We ran r²SCAN on Sr2Ca6Pd (Fm-3m) and found that its absorption of a small sphere in water (400 to 700 nm) is 70 μm²/μm³ and its absorption of a small sphere in water (700 to 1350 nm) is 6.8 μm²/μm³.
When ordered Hf0.5Zr4.5Zn (P4/mmm) is calculated with r²SCAN, the absorption of a small sphere in water (400 to 700 nm) is 15 μm²/μm³ and the absorption of a small sphere in water (700 to 1350 nm) is 3.6 μm²/μm³.
When Y2IrPtGa4 (Amm2) is calculated with r²SCAN, the absorption of a small sphere in water (400 to 700 nm) is 17 μm²/μm³ and the absorption of a small sphere in water (700 to 1350 nm) is 5.9 μm²/μm³.
We ran r²SCAN on Sc3CuAl3Ge2 (P-62m) and found that its absorption of a small sphere in water (400 to 700 nm) is 13 μm²/μm³ and its absorption of a small sphere in water (700 to 1350 nm) is 4.1 μm²/μm³.
When Y8PtGa2 (C2/m) is calculated with r²SCAN, the absorption of a small sphere in water (400 to 700 nm) is 20 μm²/μm³ and the absorption of a small sphere in water (700 to 1350 nm) is 5.4 μm²/μm³.
When HfTi6Mn2 (C2/m) is calculated with r²SCAN, the absorption of a small sphere in water (400 to 700 nm) is 9.5 μm²/μm³ and the absorption of a small sphere in water (700 to 1350 nm) is 4.3 μm²/μm³.
We ran r²SCAN on BaSrSn3 (Cmcm) and found that its absorption of a small sphere in water (400 to 700 nm) is 14 μm²/μm³ and its absorption of a small sphere in water (700 to 1350 nm) is 7.4 μm²/μm³.
We ran r²SCAN on Ag7Zn2Ga2 (Imm2) and found that its absorption of a small sphere in water (400 to 700 nm) is 18 μm²/μm³ and its absorption of a small sphere in water (700 to 1350 nm) is 2.3 μm²/μm³.
When Ba2Au3InBi4 (P-4m2) is calculated with r2SCAN+rVV10, the absorption of a small sphere in water (400 to 700 nm) is 16 μm²/μm³ and the absorption of a small sphere in water (700 to 1350 nm) is 5.4 μm²/μm³.
When Y4AlS3 (Cmmm) is calculated with r²SCAN, the absorption of a small sphere in water (400 to 700 nm) is 27 μm²/μm³ and the absorption of a small sphere in water (700 to 1350 nm) is 9.5 μm²/μm³.
We ran r²SCAN on Zr3Ti2Ga3 (P63/mcm) and found that its absorption of a small sphere in water (400 to 700 nm) is 16 μm²/μm³ and its absorption of a small sphere in water (700 to 1350 nm) is 4.6 μm²/μm³.
We ran r²SCAN on CaAuAl (P-62m) and found that its absorption of a small sphere in water (400 to 700 nm) is 24 μm²/μm³ and its absorption of a small sphere in water (700 to 1350 nm) is 6.8 μm²/μm³.